Formula & Space group & Theory & Remark & Result \\
\hline
AgBiCr$_2$O$_8$ & I$\bar{4}$ & r2SCAN+SOC & The undoped crystal's own electrons and holes change the coefficient by 10 μV/K or more up to 10¹⁹ per cm³ at 900 K, and the second set's often at heavier doping and lower temperature too. Those values hang on the gap, and on giving electrons and holes the same relaxation time. r2SCAN usually makes a gap too narrow. HSE06 gives these bands a gap of 2.28 eV; The holes are so heavy that they may hop rather than move in bands, which the calculation assumes & intrinsic Seebeck coefficient at 900 K -552 μV K⁻¹ \\
SrAu2GeSe4 & I222 & HSE06+SOC & - & thermoelectric power of the undoped crystal parallel to the a axis at 600 K -584 μV K⁻¹; thermoelectric power of the undoped crystal parallel to the a axis at 900 K -394 μV K⁻¹; intrinsic Seebeck coefficient along the b axis at 600 K -138 μV K⁻¹; intrinsic Seebeck coefficient along the b axis at 900 K -90 μV K⁻¹; undoped c-axis Seebeck coefficient at 600 K 323 μV K⁻¹; undoped c-axis Seebeck coefficient at 900 K 240 μV K⁻¹ \\